[r2SCAN meta-GGA] delafossite YCuO2 (R-3m): density = 5.00 g/cm3, decomposition energy (negative if stable) = 21 meV/atom, atomization energy per atom = 6.02 eV per atom
[r2SCAN+rVV10] Hf16O33 (P1), spin-unpolarized: density = 10.05 g/cm3, atomization energy per atom = 7.84 eV per atom
[r2SCAN+rVV10] Tc2O3Cl4 (C2/m): density = 3.52 g/cm3
[r2SCAN+rVV10] ordered In0.2Ga0.8Sb (Imm2): density = 5.63 g/cm3, decomposition energy (negative if stable) = 7 meV/atom, atomization energy per atom = 3.07 eV per atom
[r2SCAN meta-GGA] Mo2W3Nb4 (P-3m1): density = 12.36 g/cm3, decomposition energy (negative if stable) = 1 meV/atom, atomization energy per atom = 6.85 eV per atom, electronic density of states at the Fermi level N(EF) = 0.50 per eV per atom
[r2SCAN meta-GGA] Pd3Ag2O9 (Immm): density = 7.01 g/cm3, decomposition energy (negative if stable) = 173 meV/atom, atomization energy per atom = 3.32 eV per atom, electronic density of states at the Fermi level N(EF) = 0.25 per eV per atom
[r2SCAN+rVV10] RuSF2 (P2_1): density = 5.11 g/cm3, decomposition energy (negative if stable) = 32 meV/atom, atomization energy per atom = 4.35 eV per atom
[r2SCAN+rVV10] amorphous Si42B31Y27 oxynitride with 48% N (remark: a learned potential made the glass): density = 3.447 g/cm3, Young modulus = 115.515 GPa, ⟨CN_cation⟩ = 4.328, average nearest-neighbor bond length = 1.904 Å, formation energy relative to the pure elements = -2.176 eV per atom